Calculated properties

crystal; symmetry; method; superconducting transition temperature from anisotropic Eliashberg theory [K]
Ca3GeN; Pm-3m; anisotropic Eliashberg theory in PBEsol; 0.5
TiIn; P4/mmm; anisotropic Eliashberg theory in PBEsol; 0.0
LiNb2Se4; P-3m1; anisotropic Eliashberg theory in PBEsol; 2.7
TaNb2MoCo2; Fmm2; anisotropic Eliashberg theory in PBEsol; 1.6
BaSrAl2Si2; Pmm2; anisotropic Eliashberg theory in PBEsol; 5.5
PtSbSe; P213; anisotropic Eliashberg theory in PBEsol; 0.8
TiAs2S2; R-3m; anisotropic Eliashberg theory in PBEsol; 0.0
hexagonal ReB2; -; anisotropic Eliashberg theory in PBEsol; 0.0
HfPd5; P-62m; anisotropic Eliashberg theory in PBEsol; 0.0
Hf2TlC MAX phase; -; anisotropic Eliashberg theory in PBEsol; 0.0
InSn3Te4; Pm-3m; anisotropic Eliashberg theory in PBEsol; 0.8
Sr2C6P; P-3m1; anisotropic Eliashberg theory in PBEsol; 0.0
YMgTl2; Fm-3m; anisotropic Eliashberg theory in PBEsol; 2.7
CaGa2; P63/mmc; anisotropic Eliashberg theory in PBEsol; 0.0
LiGe; P4/mmm; anisotropic Eliashberg theory in PBEsol; 4.1
ThOs2; Fd-3m; anisotropic Eliashberg theory in PBEsol; 4.2
LaTh2; Immm; anisotropic Eliashberg theory in PBEsol; 4.8
LuAgPb; P63mc; anisotropic Eliashberg theory in PBEsol; 0.0
MoReRh2; P4/mmm; anisotropic Eliashberg theory in PBEsol; 4.6
LiPd2H2; I4/mmm; anisotropic Eliashberg theory in PBEsol; 1.6
La3BiN; Pm-3m; anisotropic Eliashberg theory in PBEsol; 4.5
MgSn3SbTe3; Pm-3m; anisotropic Eliashberg theory in PBEsol; 0.2
La2N; I41/amd; anisotropic Eliashberg theory in PBEsol; 5.1
CuAs; P63/mmc; anisotropic Eliashberg theory in PBEsol; 3.6